{"formula": "BiCrI6", "sg": "C2", "xc": "r2SCAN+U+rVV10", "Cr quadrupolar coupling constant CQ (absolute value) [MHz]": 1.78, "maximum chromium nuclear quadrupole resonance (NQR) frequency [MHz]": 0.888}
{"formula": "tetragonal CoIrAl₂", "sg": "P4/mmm", "xc": "r2SCAN", "Al quadrupolar coupling constant CQ (absolute value) [MHz]": 0.377, "maximum aluminum nuclear quadrupole resonance (NQR) frequency [MHz]": 0.113}
{"formula": "monoclinic CsCuPuCl₆", "sg": "C2", "xc": "r2SCAN+U+rVV10", "Cu quadrupolar coupling constant CQ (absolute value) [MHz]": 8.62, "maximum copper nuclear quadrupole resonance (NQR) frequency [MHz]": 4.44}
{"formula": "monoclinic Cu₂ZnSnSe₃S", "sg": "Cm", "xc": "r2SCAN", "Zn quadrupolar coupling constant CQ (absolute value) [MHz]": 2.37, "maximum zinc nuclear quadrupole resonance (NQR) frequency [MHz]": 0.711, "electric field gradient (EFG) Vzz at tin nuclei [×10²¹ V/m²]": 1.87, "asymmetry parameter of the electric field gradient at Sn": 0.70, "electric field gradient (EFG) Vzz at sulfur nuclei [×10²¹ V/m²]": 9.98, "asymmetry parameter of the electric field gradient at S": 0.39}
{"formula": "Hf2MoRu", "sg": "P4/mmm", "xc": "r2SCAN", "Mo quadrupolar coupling constant CQ (absolute value) [MHz]": 1.36, "maximum molybdenum nuclear quadrupole resonance (NQR) frequency [MHz]": 0.408, "electric field gradient (EFG) Vzz at ruthenium nuclei [×10²¹ V/m²]": 3.58, "asymmetry parameter of the electric field gradient at Ru": 0.00, "Ru quadrupolar coupling constant CQ (absolute value) [MHz]": 39.8, "maximum ruthenium nuclear quadrupole resonance (NQR) frequency [MHz]": 11.9}
{"formula": "rhombohedral Cs₃Na₃MgI₈", "sg": "R-3m", "xc": "r2SCAN+rVV10", "Na quadrupolar coupling constant CQ (absolute value) [MHz]": 0.585, "maximum sodium nuclear quadrupole resonance (NQR) frequency [MHz]": 0.292, "electric field gradient (EFG) Vzz at magnesium nuclei [×10²¹ V/m²]": 0.123, "asymmetry parameter of the electric field gradient at Mg": 0.00, "Mg quadrupolar coupling constant CQ (absolute value) [MHz]": 0.592, "maximum magnesium nuclear quadrupole resonance (NQR) frequency [MHz]": 0.178}
{"formula": "monoclinic La₄Zn₂N", "sg": "C2/m", "xc": "r2SCAN", "N quadrupolar coupling constant CQ (absolute value) [MHz]": 0.335, "maximum nitrogen nuclear quadrupole resonance (NQR) frequency [MHz]": 0.297}
{"formula": "monoclinic Tl₂PbMgBr₆", "sg": "P2₁/c", "xc": "r2SCAN+rVV10", "Mg quadrupolar coupling constant CQ (absolute value) [MHz]": 0.701, "maximum magnesium nuclear quadrupole resonance (NQR) frequency [MHz]": 0.191}
{"formula": "orthorhombic GeI₃Br", "sg": "Pmn2₁", "xc": "r2SCAN+rVV10", "Br quadrupolar coupling constant CQ (absolute value) [MHz]": 418, "maximum bromine nuclear quadrupole resonance (NQR) frequency [MHz]": 209}
{"formula": "HfAu2Zn", "sg": "P4/mmm", "xc": "r2SCAN", "Zn quadrupolar coupling constant CQ (absolute value) [MHz]": 0.640, "maximum zinc nuclear quadrupole resonance (NQR) frequency [MHz]": 0.192}
{"formula": "KZrS2F", "sg": "P21/m", "xc": "r2SCAN", "Zr quadrupolar coupling constant CQ (absolute value) [MHz]": 19.7, "maximum zirconium nuclear quadrupole resonance (NQR) frequency [MHz]": 5.84, "electric field gradient (EFG) Vzz at fluorine nuclei [×10²¹ V/m²]": 3.42, "asymmetry parameter of the electric field gradient at F": 0.19}
{"formula": "hexagonal Ni₂Cu₃Al₃", "sg": "P-62m", "xc": "r2SCAN", "Cu quadrupolar coupling constant CQ (absolute value) [MHz]": 14.9, "maximum copper nuclear quadrupole resonance (NQR) frequency [MHz]": 7.45, "electric field gradient (EFG) Vzz at aluminum nuclei [×10²¹ V/m²]": 2.32, "asymmetry parameter of the electric field gradient at Al": 0.61, "Al quadrupolar coupling constant CQ (absolute value) [MHz]": 8.21, "maximum aluminum nuclear quadrupole resonance (NQR) frequency [MHz]": 2.32}
{"formula": "monoclinic Li₄MnTiO₆", "sg": "C2", "xc": "r2SCAN+U", "Ti quadrupolar coupling constant CQ (absolute value) [MHz]": 8.55, "maximum titanium nuclear quadrupole resonance (NQR) frequency [MHz]": 1.83}
{"formula": "orthorhombic Hf₂CuZn", "sg": "Amm2", "xc": "r2SCAN", "Zn quadrupolar coupling constant CQ (absolute value) [MHz]": 21.9, "maximum zinc nuclear quadrupole resonance (NQR) frequency [MHz]": 6.57}
{"formula": "triclinic CuSb₆O₈(SO₄)₂", "sg": "P-1", "xc": "r2SCAN+rVV10", "S quadrupolar coupling constant CQ (absolute value) [MHz]": 4.08, "maximum sulfur nuclear quadrupole resonance (NQR) frequency [MHz]": 2.21}
{"formula": "orthorhombic NiTi₂O₅", "sg": "Cmcm", "xc": "r2SCAN+U", "Ti quadrupolar coupling constant CQ (absolute value) [MHz]": 9.62, "maximum titanium nuclear quadrupole resonance (NQR) frequency [MHz]": 2.03}
{"formula": "tetragonal EuMnRhGe₂", "sg": "I-4m2", "xc": "r2SCAN", "Mn quadrupolar coupling constant CQ (absolute value) [MHz]": 7.31, "maximum manganese nuclear quadrupole resonance (NQR) frequency [MHz]": 2.11, "electric field gradient (EFG) Vzz at rhodium nuclei [×10²¹ V/m²]": -0.70, "asymmetry parameter of the electric field gradient at Rh": 0.81, "electric field gradient (EFG) Vzz at germanium nuclei [×10²¹ V/m²]": 7.31, "asymmetry parameter of the electric field gradient at Ge": 0.68}
{"formula": "monoclinic Na₃LiMn₂O₆", "sg": "C2/m", "xc": "r2SCAN+U", "Mn quadrupolar coupling constant CQ (absolute value) [MHz]": 8.85, "maximum manganese nuclear quadrupole resonance (NQR) frequency [MHz]": 2.65}
{"formula": "CaAuGaAl", "sg": "Cmc21", "xc": "r2SCAN", "Ga quadrupolar coupling constant CQ (absolute value) [MHz]": 13.1, "maximum gallium nuclear quadrupole resonance (NQR) frequency [MHz]": 6.74, "electric field gradient (EFG) Vzz at aluminum nuclei [×10²¹ V/m²]": 1.49, "asymmetry parameter of the electric field gradient at Al": 0.45, "Al quadrupolar coupling constant CQ (absolute value) [MHz]": 5.30, "maximum aluminum nuclear quadrupole resonance (NQR) frequency [MHz]": 1.53}
{"formula": "Cs2OsI2Cl4", "sg": "I4/mmm", "xc": "r2SCAN+rVV10", "I quadrupolar coupling constant CQ (absolute value) [MHz]": 967, "maximum iodine nuclear quadrupole resonance (NQR) frequency [MHz]": 284, "electric field gradient (EFG) Vzz at chlorine nuclei [×10²¹ V/m²]": 17.3, "Cl quadrupolar coupling constant CQ (absolute value) [MHz]": 34.2, "maximum chlorine nuclear quadrupole resonance (NQR) frequency [MHz]": 17.7}
{"formula": "triclinic C₁₈H₁₄CuN₈O₈S₂", "sg": "P-1", "xc": "r2SCAN+rVV10", "S quadrupolar coupling constant CQ (absolute value) [MHz]": 30.9, "maximum sulfur nuclear quadrupole resonance (NQR) frequency [MHz]": 16.7}
{"formula": "monoclinic LuVF₇", "sg": "P2₁/m", "xc": "r2SCAN+U", "V quadrupolar coupling constant CQ (absolute value) [MHz]": 7.84, "maximum vanadium nuclear quadrupole resonance (NQR) frequency [MHz]": 1.68}
{"formula": "hexagonal ReB₂", "xc": "r2SCAN", "B quadrupolar coupling constant CQ (absolute value) [MHz]": 0.598, "maximum boron nuclear quadrupole resonance (NQR) frequency [MHz]": 0.299}
{"formula": "CaPd2O4", "sg": "I41/a", "xc": "r2SCAN", "O quadrupolar coupling constant CQ (absolute value) [MHz]": 4.22, "maximum oxygen nuclear quadrupole resonance (NQR) frequency [MHz]": 1.15}